We ran MACE-MPA-0 (machine-learned potential) on Cu7Al2Ga2 (P-6m2) and found that its unit cell volume (11 atoms) is 149.9 Å³. When Zn2P2O7 (C2) is calculated with r²SCAN, the cell volume is 314.6 Å³, the number of atoms in the cell is 22 and the volume per atom is 14.30 Å³. We ran GGA-PBE on cubic K3Bi and found that its volume of the conventional unit cell is 652.0 Å³ and its number of atoms in the cell is 16. When LuAG (Lu3Al5O12) is calculated with r²SCAN, the unit cell volume (160 atoms) is 1685 Å³. When CaCu4SbAs (Cmmm) is calculated with r²SCAN, the unit-cell volume is 471.6 Å³ and the number of atoms in the cell is 28. When CdCrSe2 (R3m) is calculated with GGA-PBEsol, the conventional cell volume (hexagonal axes, 12 atoms) is 307.4 Å³. We ran r²SCAN on MnCo2P (Fm-3m) and found that its volume of the conventional unit cell is 173.9 Å³ and its number of formula units Z is 4. When rock-salt InN (Fm-3m) is calculated with r2SCAN+rVV10, the conventional cell volume is 100.3 Å³, the number of formula units Z is 4 and the volume per atom is 12.53 Å³.